First-principles data

- rhombohedral cesium trifluorostannate (R3m): r2SCAN+rVV10 total magnetic moment 0.00 μB/formula unit